Within WC, Lu2InGaC2O2 in P3m1, trigonal is found to have a hole effective mass m_h* harmonically averaged over directions of 0.491 m_e.

Within r²SCAN+rVV10, Be2Zn5S7 in R3m, rhombohedral is found to have a hole effective mass m_h* harmonically averaged over directions of 0.557 m_e.

Within r²SCAN+rVV10, C14H6Mn2O6 in P-1 (remark: doubtful) is found to have a hole effective mass m_h* harmonically averaged over directions of 8.559 m_e.

W2SnS5Te in Cm was studied in DFT (r2SCAN), where its hole effective mass m_h* harmonically averaged over directions equals 0.531 m_e.

KAg3ZnC6N6 in P312 (on the lattice of KAg3CdC6N6) was studied in HLE16, where its hole effective mass m_h* harmonically averaged over directions equals 1.953 m_e.

3R-molybdenum diselenide was studied in vdW-DF-cx, where its hole effective mass m_h* harmonically averaged over directions equals 0.995 m_e. Experimentally, MoSe2 (phase not stated) has a hole mass of 0.75 m_e (monolayer, spin-resolved, heavier of two spin-split valence bands).

C6H7NO3 in P21/m, monoclinic (at 1.5 GPa) was studied in r²SCAN+rVV10 (remark: doubtful), where its hole effective mass m_h* harmonically averaged over directions equals 2.160 m_e.

C4H4Cl2 in P-1, triclinic (at 3 GPa) was studied in TASK (remark: doubtful), where its hole effective mass m_h* harmonically averaged over directions equals 3.094 m_e.

La8Se3S9 in Pm was studied in DFT (PBEsol), where its hole effective mass m_h* harmonically averaged over directions equals 0.539 m_e, its G_VRH equals 36.19 GPa, its modulus of elasticity (Hill average) equals 93.46 GPa, its maximum zone-centre phonon frequency ω_max of the modelled cell equals 292.7 1/cm, its La2S3–La2Se3 mixing energy (Pnma endmembers as reference) equals 3.399 meV/atom and its ν_H equals 0.291.

NaLiPbGeCl6 in R3, rhombohedral was studied in DFT (r2SCAN), where its hole effective mass m_h* harmonically averaged over directions equals 1.579 m_e, its G_VRH equals 5.43 GPa, its modulus of elasticity (Hill average) equals 14.15 GPa, its elastic stiffness constant C11 equals 22.57 GPa, its elastic stiffness constant C12 equals 12.55 GPa and its elastic stiffness constant C13 equals 7.29 GPa.

C6H10Br2HgN2S4 in P-1, triclinic (at 1.5 GPa) was studied in rVV10, where its hole effective mass m_h* harmonically averaged over directions equals 2.485 m_e.

Within DFT (r2SCAN), Zn3HgSe2Te2 in Amm2 is found to have a hole effective mass m_h* harmonically averaged over directions of 0.188 m_e and a median photon energy of the optical transitions of 4.665 eV.

Within DFT (PBEsol), InAl2GaAsPSb2 in P1, triclinic (2 + 2 superlattice) is found to have a hole effective mass m_h* harmonically averaged over directions of 0.141 m_e.

Al3ScO6 in R-3, rhombohedral was studied in r²SCAN+D3(BJ) (remark: doubtful), where its hole effective mass m_h* harmonically averaged over directions equals 3.627 m_e.